DFT results

formula & space group & method & remark & largest atom-resolved magnetic moment [μ_B] & saturation magnetization [T] & energy change from FM to the most stable non-FM ordering [meV per magnetic atom] \\
\hline
CaGd$_{2}$Te$_{4}$ & C2/m & r2SCAN & - & 7.03 & 0.00 & -1 \\
Ba4Ni4SiO3(PO4)(P2O7)3 & P1 & r²SCAN+U & the magnetic order is undecided & 1.75 & 0.10 & 0.0 \\